DFT results

tetragonal VInSn₄ (space group P4/mcc) was studied in DFT (r2SCAN), where its C13 equals 31.5 GPa, its C33 equals 104 GPa, its C44 equals 17.8 GPa and its C66 equals 18.4 GPa.
Within DFT (r2SCAN), rhombohedral Sc₂RuGa₃ (space group R-3m) is found to have a real part ε1 of the complex permittivity for 633 nm light of -0.03 and an imaginary part of the dielectric constant at a wavelength of 633 nm of 15.
monoclinic CuCd₂InS₄ (space group Cm) was studied in DFT (r2SCAN), where its formation energy per atom equals -0.7 eV atom⁻¹.
Within hybrid DFT (HSE06), rhombohedral Cd₄Zn₃S₆Se (space group R3m) (pressurized to 1 GPa) is found to have a calculated Eg (direct) of 1.754 eV.